First-principles data

At the DFT (LDA) level, Li4IClBr2 [I-4] shows a volume of the unit cell of 383.1 Å³ and a number of formula units Z of 2.

According to PET-MAD-S 1.6 (machine-learned potential), SiO2 [Ima2, No. 46] has a volume of the unit cell (24 atoms) of 426.2 Å³.

At the r2SCAN+U level, Cs3Pu2Br9 [P-3m1, No. 164] shows a volume of the unit cell of 562.5 Å³ and a number of formula units Z of 1.

At the DFT (r2SCAN) level, Mn2Ni2SiSb [I-42d, No. 122] shows a volume of the unit cell (24 atoms) of 367.2 Å³.

According to PBE+U, Mn2Ni3O8 [C2/m, No. 12] has a volume of the unit cell (26 atoms) of 264.7 Å³.

At the DFT (r2SCAN) level, Ta8Sn3N4 [P-3] shows a volume of the unit cell of 481.8 Å³ and a number of formula units Z of 2.

At the DFT-PBEsol level, Rb2RaH4 [I-42d, No. 122] shows a volume of the unit cell (28 atoms) of 601.4 Å³ and a volume per atom of 21.48 Å³.

According to RPBE, Li3Ge [Fm-3m, No. 225] has a volume of the unit cell of 249.7 Å³ and a number of atoms in the cell of 16.

At the r2SCAN+rVV10 level, CdTe [Pnnm, No. 58] shows a volume of the unit cell of 271.8 Å³, a number of atoms in the cell of 8 and a volume per atom of 33.98 Å³.

According to MACE-MPA-0 (machine-learned potential), CaAuAl6 [P4/mmm, No. 123] has a volume of the unit cell (8 atoms) of 160.2 Å³ and a volume per atom of 20.03 Å³.

At the DFT-PBE level, MgCu2SiO4 [P-3m1, No. 164] shows a volume of the unit cell (8 atoms) of 88.27 Å³ and a volume per atom of 11.03 Å³.

According to mBEEF, HfScB4 [P6/mmm, No. 191] has a volume of the unit cell (6 atoms) of 59.18 Å³.